Task: estimate the DFT (r2SCAN) result for pyrochlore Y2Pt2O7.
Answer: cell volume V 1058 Å³ and number of atoms in the cell 88

Task: estimate the GFN1-xTB (tight binding) result for Ti5NbC3N3 [#156].
Answer: unit cell volume 107.7 Å³, number of atoms in the cell 12 and volume per atom 8.972 Å³

Task: estimate the PET-MAD-S 1.6+D3(BJ) (machine-learned potential) result for Cs3AuI2 [I4/mmm].
Answer: cell volume 638.5 Å³, number of atoms in the cell 12 and volume per atom 53.21 Å³

Task: estimate the DFT (r2SCAN) result for Cr5Te6Se2 [#12].
Answer: cell volume 647.7 Å³ and number of atoms in the cell 26

Q: What does PET-OMAD-S (machine-learned potential) give for Ba2SrGa [#123]?
A: The volume of the unit cell is 172.7 Å³, the number of atoms in the cell is 4 and the volume per atom is 43.17 Å³.

Task: estimate the PET-MAD-S 1.6 (machine-learned potential) result for HfZrO4 [I41/amd].
Answer: unit cell volume (24 atoms) 260.3 Å³

Task: estimate the hybrid DFT (HSE06) result for AuSc18Ga5O36 [#2].
Answer: unit cell volume 689.4 Å³ and number of atoms in the cell 60

Task: estimate the PET-OMat-S (machine-learned potential) result for KGeAs [#156].
Answer: unit cell volume (3 atoms) 85.12 Å³